Computed values

r2SCAN meta-GGA run on Zn4SeTe2S [Cm, no. 8] finished: unit cell volume = 391.9 Å³, number of atoms in the cell = 16
PET-OMat-S (machine-learned potential) run on SnGe3S2Se2 [R3m, no. 160] finished: unit cell volume (hexagonal axes) = 567.8 Å³, number of formula units Z = 3, volume per atom = 23.66 Å³
PET-MAD-S 1.6 (machine-learned potential) run on NaAlPo2 [I4/mcm, no. 140] finished: conventional cell volume = 513.6 Å³, number of atoms in the cell = 16, volume per atom = 32.10 Å³
PET-OMAD-S (machine-learned potential) run on In2GaAs2P [Cm, no. 8] finished: unit-cell volume (12 atoms) = 304.1 Å³
DFT (PBE) run on Sn3GeO8 [Immm, no. 71] finished: cell volume = 283.3 Å³, number of formula units Z = 2
DFT (PBE) run on ZrBi [Cmcm] finished: volume of the conventional unit cell = 613.0 Å³, number of formula units Z = 12
rVV10 run on C4H6N6O3 [C2/c] finished: conventional cell volume (Z = 4) = 720.2 Å³, volume per atom = 9.477 Å³
DFT (PBE) run on intermetallic Gd2ZnIn [Fm-3m, no. 225] finished: volume of the unit cell = 412.5 Å³, number of atoms in the cell = 16, volume per atom = 25.78 Å³
r²SCAN+rVV10 run on RhVS4 (rhodium vanadium sulfide) [Ima2, no. 46] finished: volume of the unit cell = 421.9 Å³, number of atoms in the cell = 24
GFN1-xTB (tight binding) run on dhcp Pd [P6_3/mmc, no. 194] finished: volume of the unit cell = 63.51 Å³, number of atoms in the cell = 4, volume per atom = 15.88 Å³
vdW-DF3-opt2 run on Nb4C3Br2 [P-3m1, no. 164] finished: unit cell volume (Z = 1) = 131.8 Å³, volume per atom = 14.65 Å³
r²SCAN+U run on NiFeO3 [P-1] finished: conventional cell volume = 96.90 Å³, number of atoms in the cell = 10, volume per atom = 9.690 Å³
r2SCAN meta-GGA run on MoC [P21/m] finished: unit cell volume = 45.00 Å³, number of formula units Z = 2
SevenNet-l3i5 (machine-learned potential) run on GaB2N2P [P3m1, no. 156] finished: volume of the conventional unit cell (Z = 1) = 56.38 Å³
SevenNet-0 (machine-learned potential) run on LuScSi2O7 [C2, no. 5] finished: unit cell volume (Z = 2) = 269.2 Å³
CHGNet 0.3.0 (machine-learned potential) run on HfSnSe4 [P4/mmm] (remark: doubtful: it relaxed to a cell whose proportions differ from the given one's by over 8%) finished: conventional cell volume = 152.9 Å³, number of atoms in the cell = 6, volume per atom = 25.48 Å³
MACE-MPA-0 (machine-learned potential) run on Al2O3 (aluminum oxide) [Pbcn, no. 60] finished: unit cell volume = 170.7 Å³, number of formula units Z = 4, volume per atom = 8.536 Å³
r2SCAN meta-GGA run on Ti3TaNbC4N [Cm, no. 8] finished: unit cell volume (20 atoms) = 209.2 Å³
DFT (PBEsol) run on CoPd3Ge2 (cobalt palladium germanide) [Amm2, no. 38] finished: conventional cell volume = 172.7 Å³, number of formula units Z = 2
r2SCAN meta-GGA run on Sr2TaO4 (strontium tantalum oxide) [I4/mmm, no. 139] finished: conventional cell volume (14 atoms) = 203.8 Å³, volume per atom = 14.56 Å³
r²SCAN+D3(BJ) run on SrMgBiI (strontium magnesium bismuth iodide) [R-3m, no. 166] finished: cell volume V (hexagonal axes, 24 atoms) = 883.4 Å³
DFT-LDA run on YAsO [Imm2, no. 44] finished: cell volume V = 208.8 Å³, number of atoms in the cell = 12, volume per atom = 17.40 Å³
r2SCAN meta-GGA run on Na2CdH4 (sodium cadmium hydride) [Fd-3m, no. 227] finished: volume of the unit cell (56 atoms) = 747.6 Å³
r²SCAN+rVV10 run on BaIn4Se7 (barium indium selenide) [Pmn2_1, no. 31] finished: volume of the unit cell (Z = 2) = 712.8 Å³
DFT (PBEsol) run on ZrAgAl [P63/mmc] finished: unit cell volume (6 atoms) = 108.5 Å³, volume per atom = 18.09 Å³
DFT (PBEsol) run on intermetallic Ta6Ag3Au [Amm2, no. 38] finished: cell volume = 343.3 Å³, number of atoms in the cell = 20
HSE06 hybrid DFT run on intermetallic FeCo4Pt6Mn [Pmm2, no. 25] (remark: doubtful: it relaxed to a cell whose proportions differ from the given one's by over 8%) finished: cell volume = 172.5 Å³, number of formula units Z = 1
MACE-MPA-0 (machine-learned potential) run on Y2NiN2 (yttrium nickel nitride) [I4/mmm, no. 139] finished: cell volume (Z = 2) = 143.8 Å³, volume per atom = 14.38 Å³
EAM (force field) run on intermetallic MoWPt4 [C2/m, no. 12] finished: cell volume V = 189.0 Å³, number of formula units Z = 2, volume per atom = 15.75 Å³
SevenNet-l3i5 (machine-learned potential) run on BaLaCuO4 [Fmm2] finished: volume of the unit cell = 406.4 Å³, number of formula units Z = 4
r²SCAN+rVV10 run on beta-GeS2 [P2_1/c, no. 14] finished: unit cell volume = 1240 Å³, number of atoms in the cell = 48
PET-MAD-S 1.6 (machine-learned potential) run on In5GaAs4Sb2 [Pmm2, no. 25] finished: conventional cell volume (12 atoms) = 353.8 Å³